Nb₂Ga in P-62m | WC | electronic density of states near the Fermi level (within about 0.2 eV) 0.666 states/eV per atom
Ba₂NF(10-11) covered by TaB(010) | r2SCAN+rVV10 (remark: this method failed a lab check: work of separation) | interfacial work of separation 2.16 J m⁻²
Y₂TeSeS in C2/m | r2SCAN+rVV10 | hole effective mass mh* at 15° from the (001) normal 0.42 m_0 | hole effective mass along the b axis 1.4 m_0 | hole effective mass at 15 degrees from the crystallographic a direction 1.5 m_0
Ca₆Al₃Si₈N₁₈ in P1 | r²SCAN | distance between the nearest silicon and nitrogen atoms 1.68 Å | distance between the nearest aluminum and nitrogen atoms 1.83 Å | distance between the nearest calcium and nitrogen atoms 2.25 Å